Computed values

Crystal	Symmetry	Theory	Remark	Magnetic moment [μB per formula unit]
Y₆Ge₄SiTe	#59	r²SCAN	-	0.00
Sr₂RuRhO₆	#148	PBEsol	-	2.87
YMgAl	#194	PBEsol	-	0.00
In₂Ti₂O₇	#227	r2SCAN+U	-	0.00
UFe₂Si₂	#139	PBEsol+SOC	-	0.09
Sr₅Cd₃	#140	r2SCANh	the magnetic order is undecided	0.13
Ba₂CdTe₃	#62	r2SCAN+rVV10	-	0.00
NaCa₄Ag₂Te₆	#164	r²SCAN	-	0.00
VMn₅Al₂Si₁₀	#5	r²SCAN	-	0.00
Hf₆FeGe₂	#189	r²SCAN	-	2.62
C₄H₄N₂NiO₁₀V₄	#63	r2SCAN+rVV10	-	4.0
Li₂Ni₃O₆	#12	r2SCANh	-	0.00
HfVSi₂	#55	r²SCAN	-	0.29
LiPO₃	#20	HSE06	-	0.00
CaSnAs	P4/nmm	r2SCAN+rVV10	-	0.00
Fe₇Pt₂Co₅	#123	LDA	another spin order may be lower	27.65
Ba₃Fe₈Ge₂As₆	#38	PBE	-	0.00
ScB	#47	r²SCAN	-	0.00
ScVP₂O₈	#12	r²SCAN	other calculations of this phase find no net moment	2.00
Gd2YMg3AuGa2	Amm2	r²SCAN	-	0.00
UAsS	#139	HSE06	-	2.75
Ba₂SrRuO₆	#148	PBEsol	another spin order may be lower	1.98
Sn3Se3S	P21/m	r2SCAN+rVV10	-	0.00
Cr₂V₅O₈	#12	r2SCAN+U	-	3.0